DFT results

Calculations on Ba3Nb8O21 (P63/mcm) with DFT-r2SCAN yield a cell volume per atom of 13.8 Å³/atom. Calculations on Cs2CuInBr6 (I4/mmm) with HSEsol yield a cell volume per atom of 31.4 Å³/atom. Calculations on Ru₂RhAl₃ (No. 164) with DFT-PBE yield a cell volume per atom of 13.5 Å³/atom. With DFT-r2SCAN, we obtain for La₃Zn₄I (No. 166) a cell volume per atom of 26.6 Å³/atom.